DFT results

With r²SCAN, we obtain for PbGe₅Si₂ (No. 25) a cell volume of 191.8 Å³, a number of atoms in the cell of 8 and a volume per atom of 23.97 Å³.